Crystal  Space group  Theory  Remark  Net moment [μB/formula unit]
TiAg  Pm-3m  PBE  another spin order may be lower  1.05
La₆CoZnIn₂  R-3  r2SCAN  -  0.00
Ag₄Cu₃FeF₁₂  P-1  PBE+U  another spin order may be lower  3.0
BiNiO(AsO4)  P-1  r2SCAN  -  0.00
VNi7  Fm-3m  optB86b-vdW  -  1.22
KAgF2  I41/amd  r2SCAN  -  0.00
RuPtCoAl₃  P4mm  PBEsol  -  0.25
CsSc₃Nb₂W₂O₁₆  P2/c  HSE06  -  0.00
Hf2TiSb  P4/mmm  HSE12s  another spin order may be lower  2.14
Pd₉NiAg₂  P4/mmm  r2SCAN  doubtful: the k-mesh, or the interpolation on it, may be too coarse; another spin order may be lower  2.91
LuMgIn  P-62m  r2SCAN  -  0.00
Ba₂PbHfO₆  P4/mbm  HSE06  -  0.00
thallous fluoride  Pnma  optB86b-vdW  -  0.00
Ni₃O(OH)₄  Pnma  r2SCAN+U  -  0.00
Hf₄VSSe₉  P3m1  r2SCAN+D3(BJ)-ATM  another spin order may be lower  1.04
Co18Ni14IrCu11  R3m  r2SCAN  the magnetic order is undecided  42.49
Ag2HgSiSe3S  Cm  r2SCAN+rVV10  -  0.00
Rh₂BiAs  Pmn2₁  PBEsol  -  0.00
V₃Ni₅C₂  P4/mbm  PBE  another spin order may be lower  2.54
Mg₁₆TeS₁₅  I-43m  r2SCANh  -  0.00
anti-ThCr2Si2-type Gd₂BiO₂  -  HSE06  other calculations of this phase find no net moment  14.00
SrPd₂Zn₂  I4/mmm  r2SCAN  -  0.00
Cd₈Si₈Sb₁₅S  C2  r2SCAN  -  0.00
LaCoO₂  R-3m  r2SCANh  -  0.00
BiScO3  R3c  r2SCAN  -  0.00
Ta₂WZn₂  I4/mmm  r2SCAN  -  0.00
GaSbS4  I-4  r2SCAN+rVV10  -  0.00
Ta₆RhSe₂  I4/mmm  r2SCAN+rVV10  -  0.00
Pd2Ni  I4/mmm  optB88-vdW  -  1.52
HfZrCrN₃  I4mm  PBE  another spin order may be lower  2.60
ReAlGe  I4mm  r2SCAN  -  0.00
NaCl-type holmium monobismuthide  -  PBE+U  other calculations of this phase find no net moment  3.78